Computed values

With r²SCAN, we obtain for La<sub>2</sub>MnCd<sub>2</sub>P<sub>4</sub> [P2<sub>1</sub>/m] a bulk modulus of 68 GPa.

With r²SCAN+rVV10, we obtain for As<sub>2</sub>SeS<sub>2</sub> [R-3m] a bulk modulus of 41 GPa.

Calculations on RhSbAs [P2<sub>1</sub>/c] with r²SCAN yield a bulk modulus of 131 GPa.

Calculations on Ti3Nb3Si4 [Amm2] with r²SCAN yield a bulk modulus of 182 GPa.

With PET-MAD-S 1.6+D3(BJ) (machine-learned potential), we obtain for Ra<sub>3</sub>Sr<sub>3</sub>S<sub>5</sub>O [Cm] a bulk modulus of 39 GPa.

Calculations on NbW<sub>2</sub>Ir<sub>3</sub> [P4/mmm] with r²SCAN yield a bulk modulus of 328 GPa.

Calculations on Magnéli phase V<sub>6</sub>O<sub>11</sub> with r²SCAN+U yield a bulk modulus of 198 GPa.

Calculations on Na<sub>2</sub>YSbO<sub>4</sub> [P2/m] with HSE yield a bulk modulus of 87 GPa.

Calculations on CsLaIn<sub>2</sub>I<sub>6</sub> [R3] with PET-OMat-S (machine-learned potential) yield a bulk modulus of 8 GPa.

With r²SCAN, we obtain for Ca<sub>2</sub>CuZn<sub>7</sub> [P-4m2] a bulk modulus of 62 GPa.

Calculations on Ta<sub>4</sub>Fe<sub>4</sub>Si<sub>7</sub> [I4/mmm] with r²SCAN yield a bulk modulus of 208 GPa.

Calculations on Sc<sub>8</sub>CO<sub>3</sub>S<sub>3</sub> [R-3m] with r²SCAN yield a bulk modulus of 125 GPa.

With MACE-MPA-0+D3(BJ) (machine-learned potential), we obtain for orthorhombic perovskite magnesium metagermanate a bulk modulus of 197 GPa. Experimentally, it has a bulk modulus of 229 GPa (perovskite).

Calculations on TaRhAl<sub>5</sub> [P4/mmm] with r²SCAN yield a bulk modulus of 140 GPa.

With PET-MAD-S 1.6 (machine-learned potential), we obtain for In<sub>2</sub>AlP<sub>2</sub>As [P-3m1] a bulk modulus of 82 GPa.

Calculations on Ca<sub>2</sub>PbSiN<sub>4</sub> [I-42m] with r²SCAN yield a bulk modulus of 114 GPa.

With MACE-MPA-0+D3(BJ) (machine-learned potential), we obtain for CuAgO<sub>3</sub> [C2] (superlattice, 1/1 stacking) a bulk modulus of 80 GPa.

Calculations on Y3RhGa3Sn2 [P-62m] with r²SCAN yield a bulk modulus of 75 GPa.

With r²SCAN, we obtain for Be2SiO4 [I-42m] a bulk modulus of 156 GPa. Experiment gives Be2SiO4 (phenacite, R-3) a bulk modulus of 212.8 GPa (single crystal, 298 K, adiabatic).

Calculations on Ga<sub>3</sub>AlPBi<sub>3</sub> [Pmm2] with PET-MAD-S 1.6 (machine-learned potential) yield a bulk modulus of 49 GPa.

With r²SCAN, we obtain for Mg3RhPd2In3 [P-62m] a bulk modulus of 88 GPa.

With r²SCAN, we obtain for Sc<sub>2</sub>ZrSnC [P4/mmm] a bulk modulus of 119 GPa.

Calculations on Ga<sub>7</sub>P<sub>5</sub>Sb<sub>2</sub> [R3m] with GGA-PBEsol yield a bulk modulus of 70 GPa.

With r²SCAN, we obtain for Dion–Jacobson layered perovskite CsBa<sub>2</sub>Nb<sub>3</sub>O<sub>10</sub> a bulk modulus of 95 GPa.